In the lab, Co0.25Pt0.75 (alloy, disordered fcc, Fm-3m) shows a magnetic anisotropy constant of 0.25 MJ/m³ (perpendicular anisotropy energy, (111)-textured 200 Å-class film grown at 200 °C on Pt underlayer).
Task: estimate the PBEsol result for CoPt3 in I4/mmm.
Answer: MAE per unit volume (positive for easy-axis anisotropy) 8.422 MJ/m³, M_orb for the most magnetic atomic species 0.015 μ_B, ν_VRH 0.329, speed of sound (longitudinal, polycrystalline) 4.609 km s⁻¹, transverse elastic wave velocity in the polycrystal 2.329 km s⁻¹ and ΘD (elastic) 322.2 K